Computed values

* α-CaF2: hybrid DFT (HSE06) net magnetic moment 0.00 μB per atom
* K2HF in P4/mmm: DFT-PBEsol (remark: doubtful) mean electron effective mass 0.75 electron masses
* ordered InTe0.5Se0.5 in Pmn21, freestanding sheet, 1 layer thick: r²SCAN+D3(BJ) cleavage energy 0.24 J/m²
* Cu2O in Pn-3m, pressurized to 5 GPa: GW (G₀W₀@PBE) calculated smallest direct gap 1.068 eV [measured: Cu2O (Pn-3m) at ambient pressure: band gap 2.1 eV (direct)]
* TiNb3Ni12 in Pmm2, helium in an interstitial position (He_i): DFT (r2SCAN) binding energy of one added He atom -4.12 eV, volume that one added He atom takes up 7.8 Å³, change of the cell's net moment with one He atom added 0.00 μB
* Cs3Rh6Bi2As4 in I4mm: DFT (r2SCAN) root-mean-square Fermi velocity 5.53 10⁵ m/s, ratio of the middle to the lowest plasma frequency 3.6
* Li4Y3Ni4Sb4 in P-43m: DFT (r2SCAN) formation energy -0.70 eV per atom
* B2NP in R3m, germanium incorporated on the phosphorus sublattice (GeP), on 1 of 7 sublattice sites: DFT (r2SCAN) lattice constant a 2.900 Å, lattice constant c 14.61 Å, mean distance from the doped site to its 4 nearest neighbours 1.958 Å, change in volume per atom 0.777 %